Q: What does r2SCAN+rVV10 give for Fm-3m Na2S(111) on R-3m NaLuS2(10-14), fit 2?
A: The work of separation is 0.463 J/m², the shortest distance across is 2.66 Å and the interface dipole is -1.51 eV.

Q: What does r2SCAN+rVV10 give for LiPd(10-11) (P-6m2) grown on Sr3SiO5(110) (P4/ncc) (remark: this method failed a lab check: work of separation)?
A: The work of separation is 1.37 J/m².

Task: estimate the r2SCAN+rVV10 result for Li(110) (Im-3m) grown on Ir3Si4(100) (Pnma), fit 2.
Answer: work of separation 2.54 J/m², shortest distance across 2.37 Å and contact potential -1.32 eV

Task: estimate the r2SCAN+rVV10 result for PaAs2(001) (P4/nmm) grown on Co2MnSi(110) (Fm-3m).
Answer: work of separation 2.43 J/m², shortest distance across 2.30 Å and contact potential -0.09 eV